Hf6O9N2 (P1, triclinic) was studied in GGA-PBE, where its density equals 9.67 g/cm³ and its cohesive energy equals 7.57 eV/atom.
Within r²SCAN, LaCo12B6 (R-3m, rhombohedral) is found to have a density of 7.97 g/cm³, a cohesive energy of 5.39 eV/atom and a states at Fermi level of 0.53 per eV per atom.
Within r²SCAN, ScVGe (P4/nmm, tetragonal) is found to have a density of 5.48 g/cm³, a cohesive energy of 4.88 eV/atom and a states at Fermi level of 0.477 per eV per atom.
Within r²SCAN, Tb2Mg2Ru (I4/mmm, tetragonal) is found to have a density of 6.51 g/cm³, an energy above competing phases of -6 meV/atom and a states at Fermi level of 0.52 per eV per atom.